First-principles data

## TbBi2O4Cl (P4/mmm)
G0W0@r²SCAN results
remark: 4f levels left out
theoretical G0W0 band gap: 2.82 eV